Computed values

According to LDA, a neutral Y interstitial in K2YBiS4 [P2/m] (32-atom cell, from the pure elements) (remark: doubtful: it includes the strain energy of another functional's geometry) has an E_form of -0.89 eV. At the r²SCAN+SOC level, a neutral N interstitial in SrCoSi [P4/nmm] (24-atom cell, from the pure elements) shows an E_form of -1.65 eV.